DFT results

r²SCAN+rVV10 predicts that In2GeTe6 (C2/c) has a net magnetization of 0.00 Bohr magnetons per atom.

r²SCAN+U predicts that KPuO2(CO3) (P6_3/mmc, hexagonal) has a net magnetization of 0.00 Bohr magnetons per atom.

DFT (LDA) predicts that U2SOTe2 (P-4m2, tetragonal) ((1+1) SL) has a net magnetization of 0.66 Bohr magnetons per atom.

DFT (r2SCAN) predicts that Au2GaSb (P-6m2, hexagonal) has a net magnetization of 0.00 Bohr magnetons per atom.

DFT (r2SCAN) predicts that LaFeSi2 (P2_1/m, monoclinic) has a net magnetization of 0.00 Bohr magnetons per atom.

DFT (r2SCAN) gives YMnAlS4 (Imma, orthorhombic) a net magnetization of 0.00 Bohr magnetons per atom.

DFT (r2SCAN) gives NbCo4Ti5 (P4/mmm, tetragonal) (remark: doubtful) a net magnetization of 0.33 Bohr magnetons per atom.

rVV10 predicts that C6H18Cr2N12 (R-3, rhombohedral) (+0.8% [1-100] uniaxial strain) has a net magnetization of 0.16 Bohr magnetons per atom.